{"formula": "PdSiSe3", "sg": "C2/m", "xc": "HSE06 hybrid DFT", "calculated E_gap [eV]": 1.83}
{"formula": "Hg2GeO4", "sg": "Fddd, no. 70", "case": "p-type transport", "xc": "HSE06+SOC", "S at carrier concentration 1e+18 cm⁻³ and T = 600 K [μV/K]": 824, "S at carrier concentration 1e+19 cm⁻³ and T = 600 K [μV/K]": 625, "S at carrier concentration 1e+20 cm⁻³ and T = 600 K [μV/K]": 427, "S at carrier concentration 1e+21 cm⁻³ and T = 600 K [μV/K]": 233}
{"formula": "C12H4F4Cl2O2", "sg": "P-1, no. 2", "xc": "HSE06+D3(BJ)", "remark": "doubtful", "electron effective mass m* [m_e]": 2.37}
{"formula": "Zr3GeO(110) surface", "sg": "Cmcm, no. 63", "case": "t_film = 6.7 Å", "xc": "DFT-LDA", "remark": "doubtful: it includes the strain energy of another functional's geometry", "surface energy σ [J/m^2]": 2.10}
{"formula": "Pt3Sn4", "sg": "R-3m, no. 166", "xc": "r2SCAN meta-GGA", "resistivity ρ at 300 K [μΩ cm]": 13.0}
{"formula": "YHfGa6", "sg": "P4/mmm, no. 123", "xc": "SOGGA", "heat of formation [eV atom⁻¹]": -0.54}
{"formula": "CsReCl4", "sg": "Ama2, no. 40", "xc": "r2SCAN+rVV10", "electron mass parallel to the c-axis [m_e]": 21, "electron m* (∥ a) [m_e]": 28}
{"formula": "FePd5Cu6", "sg": "Immm, no. 71", "xc": "r2SCAN meta-GGA", "n(Fe 3d) per atom summed over filled states": 6.4, "occupied Fe 3d band centre relative to EF [eV]": -3.98, "n(Pd 4d) per atom summed over filled states": 9.5, "occupied Pd 4d band centre relative to EF [eV]": -2.88, "n(Cu 3d) per atom summed over filled states": 9.8, "occupied Cu 3d band centre relative to EF [eV]": -2.50}
{"formula": "Pb2Cu7(AsO4)6", "sg": "P-1", "xc": "r2SCAN+U", "energy above hull (E_hull) [meV atom⁻¹]": 0.0, "crystallographic density Dx [g cm⁻³]": 5.77, "DFT+SOC formation energy [eV atom⁻¹]": -1.251}
{"formula": "Rb2SiS4", "sg": "C2/m, no. 12", "xc": "HSE06 hybrid DFT", "calculated E_gap [eV]": 3.60}
{"formula": "Na2SnTeO6", "sg": "R3, no. 146", "xc": "r2SCAN meta-GGA", "lowest optical phonon frequency at Γ (imaginary shown as negative) [cm-1]": 145.7, "relative permittivity εr (electronic contribution, averaged over directions)": 3.094, "static refractive index n(0) averaged over directions": 1.759, "extraordinary minus ordinary refractive index": -0.198}
{"formula": "Ta5Ni4As4", "sg": "I4/m", "xc": "r2SCAN meta-GGA", "Re(ε) at 633 nm": 5.2, "imaginary part of the dielectric function at 633 nm": 22}
{"formula": "TlCuGa2Br8", "sg": "P-3, no. 147", "xc": "r2SCAN+rVV10 shifted to the HSE06 gap", "absorption threshold for vertical transitions at α = 1 μm⁻¹ [eV]": 3.60, "calculated blueshift of the absorption onset from the bandgap [eV]": 0.44, "absorption threshold for vertical transitions at α = 10 μm⁻¹ [eV]": 3.91, "direct absorption coefficient at 589 nm [per μm]": 0.00, "ideal PCE at 0.5 μm absorber thickness (direct transitions only) [%]": 1.1}
{"formula": "AgCu2TaSe4", "sg": "P-42m, no. 111", "xc": "r2SCAN+rVV10", "max. phonon frequency [cm-1]": 276, "maximum longitudinal phonon frequency at the Gamma point [cm-1]": 276, "average phonon frequency [cm-1]": 149, "Debye temperature θD from the average phonon frequency [K]": 285, "widest phononic band gap [cm-1]": 40, "zero-point vibrational energy (ZPVE) [meV atom⁻¹]": 27.6}
{"formula": "AgCo4Ni3", "sg": "P3m1, no. 156", "case": "biaxial ε∥ = -1.5%, (0001) plane", "xc": "PBEsol+DMFT", "largest local d moment surviving at long times in the paramagnet [μB]": 0.831, "largest equal-time local magnetic moment of any d shell [μB]": 1.635, "mass enhancement m*/m": 2.162}
{"formula": "glassy HfO2–SiO2–ZrO2 (54 mol% HfO2, 27 mol% SiO2, 19 mol% ZrO2)", "xc": "r2SCAN+rVV10", "remark": "a learned potential made the glass", "glass-limit thermal conductivity at 300 K from Cahill's formula [W/m·K]": 0.88, "κ_min (Cahill-Pohl, high-T limit) [W/m·K]": 0.97, "longitudinal sound velocity vl [km/s]": 4.67, "S-wave velocity [km/s]": 2.45}